First-principles data

Calculations on rhombohedral Ge$_{2}$Te$_{3}$ (R$\bar{3}$m, No. 166) with HSE06 with spin-orbit coupling yield a HSE06+SOC band gap of 0.00 eV, a signed inversion gap at the HSE06 level (positive if normal, negative if inverted) of -0.72 eV and a topological bandgap E$_{g}$,topo (HSE06) of 0.00 eV.